DFT results

[HSE06+BSE] Cs2PdH4 (P4_2/mnm), +3.6% uniaxial deformation along [001], cell otherwise fixed: lowest bright exciton energy = 2.966 eV